tetragonal Ge₃Ni₂Ru (P4/mmm, no. 123) by HISS → unit-cell volume 75.48 Å³, number of atoms in the cell 6
NiNb2O6 (Pbcn) by optB88-vdW → unit-cell volume 405.0 Å³, number of formula units Z 4, volume per atom 11.25 Å³
trigonal SSeZr (P3m1, no. 156) by PET-OMat-S+D3(BJ) (machine-learned potential) → unit-cell volume 69.47 Å³, number of formula units Z 1
tetragonal In₂KPb₂Rb (P4mm, no. 99) by DFT (r2SCAN) → unit-cell volume 218.6 Å³, number of atoms in the cell 6, volume per atom 36.43 Å³
trigonal In₃N₂Sn₂Ti (P3m1, no. 156) by PET-OMat-S (machine-learned potential) → unit-cell volume 162.9 Å³, number of atoms in the cell 8, volume per atom 20.36 Å³
Ga2TeSe (P63mc) by DFT-LDA → unit-cell volume 209.7 Å³, number of formula units Z 2, volume per atom 26.21 Å³
orthorhombic BiCuK₂ (Cmcm, no. 63) by r2SCAN50+SOC → unit-cell volume (16 atoms) 544.0 Å³
Mn3Pt7 (Cmmm) by DFT (r2SCAN) → unit-cell volume 298.8 Å³, number of formula units Z 2
orthorhombic CdHg₃S₃Se (Amm2, no. 38) by PET-MAD-S 1.6 (machine-learned potential) → unit-cell volume 429.1 Å³, number of formula units Z 2
Mn2B (Pnma) by DFT (r2SCAN) → unit-cell volume 114.1 Å³, number of formula units Z 4
monoclinic Cr₂O₇Sc₂ (C2/m, no. 12) by r2SCAN+U → unit-cell volume 275.2 Å³, number of formula units Z 2
TlSBr7 (R3) by r2SCAN+rVV10 → unit-cell volume (hexagonal axes, Z = 3) 1021 Å³
orthorhombic Cl₂OPbSn (Pmmn, no. 59) by SevenNet-0 (machine-learned potential) → unit-cell volume 516.6 Å³, number of atoms in the cell 20, volume per atom 25.83 Å³
Ca2SiSe4 (Ama2) by r2SCAN+rVV10 → unit-cell volume (28 atoms) 716.2 Å³, volume per atom 25.58 Å³
triclinic C₁₆H₁₂O₂S₉ (P1̄, no. 2) by r2SCAN+rVV10 → unit-cell volume (78 atoms) 968.8 Å³, volume per atom 12.42 Å³
BiSbTe2Br2 (Pm) by optB88-vdW → unit-cell volume (6 atoms) 212.5 Å³